Computed values

1. tetragonal ZnHfN2 [I41/amd]: r²SCAN+SOC intrinsic S_aa(900 K) -93 uV/K, intrinsic c-axis thermopower at 900 K -611 uV/K
2. P63/mmc Zr2N2S(0001) on I41/amd YVO4(100): r²SCAN+rVV10 interfacial work of separation 1.02 J m-2, shortest interatomic distance across the interface 2.15 Å, interface dipole 0.201 eV